Computed values

formula  symmetry  functional  result
cubic Al₃Ru₄Ge  Im3̄m, #229  DFT-PBE  unit cell volume 216.8 Å³; number of atoms in the cell 16
tetragonal NiMo₄Ti₅  P4/mmm, #123  HISS  unit-cell volume (Z = 1) 150.7 Å³
trigonal Al₂CaSi₂O₈  P3̄, #147  rigid-ion Morse (force field)  unit-cell volume (Z = 1) 161.5 Å³
cubic RhLa₂  Fm3̄m, #225  DFT (LDA)  conventional cell volume 329.9 Å³; number of atoms in the cell 12
high-temperature BaGeO₃  -  rigid-ion Morse (force field)  unit cell volume 352.3 Å³; number of atoms in the cell 20
Tl3SbS3  R3m  DFT-r2SCAN  unit cell volume (hexagonal axes, Z = 3) 609.0 Å³
HoTaO4  P2/c  DFT-r2SCAN  unit cell volume (12 atoms) 144.8 Å³
hexagonal Pd₆Ge₂Si  P6̄, #174  HSEsol  volume of the conventional unit cell 128.3 Å³; number of atoms in the cell 9